Computed values

1. amorphous Ni81B19: r2SCAN meta-GGA (remark: a learned potential made the glass) density 8.48 g/cm³
2. tetragonal NaYSn2O6 (space group P4/mmm): SevenNet-l3i5+D3(BJ) (machine-learned potential) (remark: without LO-TO splitting) highest zone-center phonon 753 cm⁻¹
3. orthorhombic Ag(AsF6)F (space group Pnma): r2SCAN meta-GGA (remark: has imaginary modes) highest phonon frequency 753 cm-1, highest longitudinal phonon frequency at gamma 753 cm-1
4. tetragonal SrCrO4 (space group I41/a), point defect N(O), under the most favorable growth conditions for the defect: r²SCAN with HSE06 band edges (remark: further charges may be stable) formation energy with Fermi level in mid gap 3.80 eV
5. Pd2Sn (space group Pnma), (101) surface, ending in Pd over Sn and 2 Pd: r2SCAN meta-GGA surface energy 1.21 J/m²
6. monoclinic KHgPdF6 (space group C2): r2SCAN meta-GGA sizes of spin moments (with spin-orbit coupling, Pd) 0.61 μB, net spin moment (with spin-orbit coupling) 1.00 μB per formula unit
7. monoclinic La4PTeS2 (space group P2/m): r²SCAN+rVV10 interband ε2 (3 eV) 4.4, interband ε2 (5 eV) 7.0
8. ZrGe0.5Si1.5 (space group Cmcm), random alloy: r2SCAN meta-GGA formation energy -0.64 eV per atom
9. CuBiSeTe (space group R-3m), sheet, 1 layer: SevenNet-0+D3(BJ) (machine-learned potential) cleavage energy 0.41 J/m²
10. Sr2YBiO2Te3 (space group Cm), +2.4% biaxial strain in the (001) plane, other dimensions held: r2SCAN meta-GGA electron effective mass 0.78 electron masses
11. BaSn4 (space group Cmcm): r2SCAN meta-GGA shear modulus 19.5 GPa, Young's modulus 50.7 GPa, Poisson ratio 0.30, density 6.63 g/cm³, hydrostatic bulk modulus 41.8 GPa, universal anisotropy index 0.49
12. ZrSi2(010) [Cmcm]/SiO2(001) [P41212] interface: r²SCAN+rVV10 shortest distance across 1.99 Å
13. orthorhombic KB3H8 (space group Cmcm): r2SCAN meta-GGA strongest infrared line 2523 cm-1, strongest infrared line's intensity 532 km/mol, total infrared intensity 2495 km/mol, highest polar longitudinal frequency 2571 cm-1
14. Si2Te3 (space group P-31m), at 300 K: r²SCAN+rVV10 lattice thermal conductivity 3.4 W/(m K), isotopically pure lattice thermal conductivity 3.4 W/(m K), lattice thermal conductivity in 100 nm grains 2.2 W/(m K), lattice thermal diffusivity 2.4 mm²/s, isochoric heat capacity 1.37 MJ/(m³ K), heat capacity weighted anharmonic linewidth percent of frequency 3.0
15. orthorhombic Ca4Ga3Ge (space group Pmm2): r2SCAN meta-GGA plasma frequency 2.98 eV, rms Fermi velocity 4.22 ×10⁵ m/s, resistivity times mean free path 25.0 ×10⁻¹⁶ Ω m², lowest plasma frequency 1.87 eV, highest plasma frequency 3.81 eV, resistivity times mean free path along best axis 17.6 ×10⁻¹⁶ Ω m²
16. tetragonal Ti2Ni9Pt (space group P4/mmm): r2SCAN meta-GGA colour CIELAB (L*) 83, colour CIELAB (a*) 0.00, colour CIELAB (b*) -3, colour CIELAB (C*) 3